DFT results

orthorhombic Sc2S2Te (Immm) by PET-MAD-S 1.6 (machine-learned potential) => lowest optical phonon frequency at Γ (imaginary shown as negative) 46.91 1/cm
TiIr2In (Fm-3m) by GGA-PBEsol => lowest optical phonon frequency at Γ (imaginary shown as negative) 59.81 1/cm
monoclinic Rb2SnF2Cl4 (C2/m), constrained to the Rb2GeF2Cl4 lattice by GGA-PBEsol => lowest optical phonon frequency at Γ (imaginary shown as negative) -43.76 1/cm
monoclinic PtNbSe4 (P2/m) by GFN1-xTB (tight binding) => lowest optical phonon frequency at Γ (imaginary shown as negative) -108.0 1/cm
rhombohedral Tl2SnPbBr6 (R3) by GGA-PBEsol => lowest optical phonon frequency at Γ (imaginary shown as negative) 28.31 1/cm, mean high-frequency relative permittivity 5.440, long-wavelength refractive index n∞ averaged over polarisation directions 2.333
HfCu3S4 (P-43m), on the lattice of HfAg3S4 by HSE => lowest optical phonon frequency at Γ (imaginary shown as negative) -102.8 1/cm
orthorhombic GaAl2P3 (Imm2) by r²SCAN => lowest optical phonon frequency at Γ (imaginary shown as negative) 128.0 1/cm, lattice thermal conductivity at room temperature, averaged over x, y and z 46.37 W/(m K), average lattice thermal conductivity of the isotopically pure crystal at room temperature 47.62 W/(m K)
tetragonal FeCu9Zn2 (P4/mmm) by PET-OMat-S (machine-learned potential) => lowest optical phonon frequency at Γ (imaginary shown as negative) 85.06 1/cm
rhombohedral NiAuCu2 (R3m) by GGA-PBEsol => lowest optical phonon frequency at Γ (imaginary shown as negative) 64.30 1/cm
trigonal barium zinc oxide (BaZnO2) (P3121), uniaxial strain ∥ [1-100]: -1% by PET-MAD-S 1.6 (machine-learned potential) => lowest optical phonon frequency at Γ (imaginary shown as negative) 73.75 1/cm
trigonal ZnHgSeTe (P3m1), -3% equibiaxial strain in (001) by GGA-PBEsol => lowest optical phonon frequency at Γ (imaginary shown as negative) 18.40 1/cm
tetragonal CsLiMnTe2 (I-4m2), +0.8% equibiaxial strain in (001) by HSEsol (remark: not the ground state) => lowest optical phonon frequency at Γ (imaginary shown as negative) 49.34 1/cm